- orthorhombic SrZnO$_{2}$(001)/orthorhombic SrCO$_{3}$(001) interface: r2SCAN+rVV10 W$_{sep}$ 0.928 J m-2, minimum interfacial distance 2.34 Å, interface dipole potential step ΔV 1.55 eV
- Fm-3m RbI(110) on F-43m InP(110): r2SCAN+rVV10 W$_{sep}$ 0.322 J m-2, minimum interfacial distance 2.98 Å, interface dipole potential step ΔV -1.66 eV
- tetragonal PbF$_{4}$(001)/cubic SnF$_{3}$(100) interface: r2SCAN+rVV10 W$_{sep}$ 0.370 J m-2, minimum interfacial distance 2.77 Å, interface dipole potential step ΔV 1.05 eV
- Ti(0001) on Si3N4(0001) (α-silicon nitride structure): r2SCAN+rVV10 (remark: this method failed its lab check) W$_{sep}$ 3.88 J m-2, work of adhesion (capped at twice the metal surface energy) 3.88 J m-2, contact angle θ 52 degrees
- orthorhombic Cs$_{2}$S(001)/tetragonal SrTiN$_{2}$(001) interface: r2SCAN+rVV10 W$_{sep}$ 0.36 J m-2, minimum interfacial distance 3.13 Å, interface dipole potential step ΔV -0.74 eV
- Fm-3m HfC(100) on I4/mcm CoSn2(101): r2SCAN+rVV10 W$_{sep}$ 1.29 J m-2, minimum interfacial distance 1.94 Å, Φ(HfC) − Φ(CoSn$_{2}$) -0.347 eV
- cubic Nb(110)/orthorhombic BaSiN$_{2}$(010) interface: r2SCAN+rVV10 (remark: this method failed a lab check: work of separation) W$_{sep}$ 0.653 J m-2
- hexagonal InN(10$\bar{1}$0)/cubic AlP(100) interface: r2SCAN+rVV10 W$_{sep}$ 2.18 J m-2, minimum interfacial distance 1.83 Å, interface dipole potential step ΔV -0.753 eV
- cubic Au(110)/cubic CuI(110) interface: r2SCAN+rVV10 (remark: this method failed a lab check: work of separation) W$_{sep}$ 0.985 J m-2
- rhombohedral TeO$_{3}$(10$\bar{1}$1)/tetragonal MgTa$_{2}$O$_{6}$(100) interface: r2SCAN+rVV10 W$_{sep}$ 2.37 J m-2, minimum interfacial distance 1.89 Å, interface dipole potential step ΔV 1.59 eV
- Nb$_{2}$CuS$_{4}$ bilayer: r2SCAN+rVV10 (remark: this method failed a lab check: work of separation) work of separation W$_{sep}$ 0.394 J m-2
- tetragonal GeO$_{2}$(110)/cubic AlAs(110) interface: r2SCAN+rVV10 W$_{sep}$ 0.875 J m-2, minimum interfacial distance 1.81 Å, interface dipole potential step ΔV 1.74 eV
- AgMg(110) on a TiAl-terminated antiperovskite-type Ti$_{3}$AlN(111) substrate: r2SCAN+rVV10 W$_{sep}$ 2.86 J m-2, work of adhesion (capped at twice the metal surface energy) 2.18 J m-2, contact angle θ 0 degrees, metal–substrate distance 2.30 Å
- P6322 BaAl2O4(0001) on P21/m HfSe3(001): r2SCAN+rVV10 W$_{sep}$ 0.38 J m-2, minimum interfacial distance 2.73 Å, interface dipole potential step ΔV 0.59 eV
- trigonal Li$_{2}$CeP$_{2}$(0001)/rhombohedral RbYS$_{2}$(0001) interface: r2SCAN+rVV10 W$_{sep}$ 0.249 J m-2, minimum interfacial distance 3.18 Å, interface dipole potential step ΔV 1.07 eV
- tetragonal BaNb$_{7}$O$_{9}$(001)/cubic PtP$_{2}$(100) interface: r2SCAN+rVV10 (remark: this method failed a lab check: work of separation) W$_{sep}$ 1.67 J m-2
- orthorhombic Rb$_{2}$S$_{5}$(001)/trigonal La$_{2}$O$_{3}$(0001) interface: r2SCAN+rVV10 W$_{sep}$ 0.40 J m-2, minimum interfacial distance 2.76 Å, interface dipole potential step ΔV -0.59 eV
- monoclinic BaBiO$_{3}$(10$\bar{1}$)/rhombohedral Ba$_{2}$BiSbO$_{6}$(10$\bar{1}$4) interface: r2SCAN+rVV10 W$_{sep}$ 1.79 J m-2, minimum interfacial distance 2.00 Å, interface dipole potential step ΔV 0.00697 eV
- tetragonal FeSn$_{2}$(100)/orthorhombic NiGe(011) interface: r2SCAN+rVV10 W$_{sep}$ 2.51 J m-2, minimum interfacial distance 2.30 Å, Φ(FeSn$_{2}$) − Φ(NiGe) -0.80 eV
- tetragonal ZnAl$_{2}$Te$_{4}$(100)/cubic BaSnO$_{3}$(110) interface, coincidence cell 3: r2SCAN+rVV10 W$_{sep}$ 0.501 J m-2, minimum interfacial distance 1.73 Å, interface dipole potential step ΔV 0.0200 eV
- orthorhombic BaMgF$_{4}$(010)/orthorhombic Sb$_{2}$Se$_{3}$(100) interface: r2SCAN+rVV10 W$_{sep}$ 0.24 J m-2, minimum interfacial distance 2.89 Å, interface dipole potential step ΔV -0.11 eV